First-principles data

Mg on Ca's site in CaMgP2O7 (space group P-1) was studied in r2SCAN with HSE06 band edges, where its unpaired electrons (charge +1) equals 1 and its unpaired electrons (charge 0) equals 0.00.
Si replacing Ga (Si_{Ga}) in tetragonal GaZn2AgSe4 (space group I-42m) was studied in r2SCAN with HSE06 band edges, where its transition level above valence band (+1/0) equals 1.82 eV and its transition level below conduction band (+1/0) equals 0.02 eV.
Within r2SCAN+rVV10, rhombohedral ZrU3K4Se8 (space group R-3m) is found to have a largest spin moment within a sphere of 2.61 μB.
Within PET-OMAD-S (machine-learned potential), tetragonal CdRhMg4 (space group P4/mmm) (remark: doubtful: it relaxed to a cell whose proportions differ from the given one's by over 8%) is found to have a lowest optical phonon at the zone centre (negative if imaginary) of 66.45 cm⁻¹.
Within r2SCAN+rVV10, a-TiO2-Nb2O5-Ta2O5 (molar ratio 60.1:25.2:14.7) (remark: a learned potential made the glass) is found to have a density of 5.075 g/cm³, a Young's modulus of 103.189 GPa, a mean coordination of the cations of 5.724, a mean bond length of 1.961 Å and a formation energy of -3.062 eV/atom.
a-Si0.79Al0.21O0.3N1.06 was studied in r2SCAN with HSE06's shift (remark: a learned potential made the glass), where its calculated Tauc gap equals 4.682 eV and its refractive index at 633 nm equals 1.938.
monoclinic CrOSe (space group C2/m) (absolute temperature 300 K) was studied in r²SCAN, where its lattice thermal conductivity equals 19 W/(m K), its isotopically pure lattice thermal conductivity equals 20 W/(m K), its lattice thermal conductivity in 100 nm grains equals 9.4 W/(m K), its lattice thermal diffusivity equals 8.4 mm²/s, its isochoric heat capacity equals 2.24 MJ/(m³ K) and its heat capacity weighted anharmonic linewidth percent of frequency equals 1.0.
Pr4Te3Se (space group Pm-3m) was studied in r2SCAN, with independent particles, where its film's extinction coefficient k at 365 nm equals 0.63 and its film's refractive index n at 365 nm equals 2.53.